rhombohedral LaAlO3 (space group R-3c), Cr on Al's site by r²SCAN with HSE06 band edges → zero phonon line (electron capture at charge +1) 3.49 eV, relaxation energy (electron capture at charge +1) 0.84 eV, mean phonon energy (electron capture at charge +1) 84 meV, lower bound on the Huang Rhys factor (electron capture at charge +1) 10.0, classical barrier to nonradiative capture (electron capture at charge +1) 2.10 eV, emission peak if radiative (electron capture at charge +1) 2.65 eV
Ca2Bi2Se5 (space group P-3m1), Bi antisite on the Se site (Bi(Se)), Wyckoff position 2d (1/3, 2/3, 0.41) by r²SCAN+rVV10 with HSE06 band edges (remark: further charges may be stable) → zero phonon line (electron capture at charge 0) 1.19 eV, relaxation energy (electron capture at charge 0) 0.19 eV, mean phonon energy (electron capture at charge 0) 18 meV, lower bound on the Huang Rhys factor (electron capture at charge 0) 10.9, classical barrier to nonradiative capture (electron capture at charge 0) 1.27 eV, emission peak if radiative (electron capture at charge 0) 0.99 eV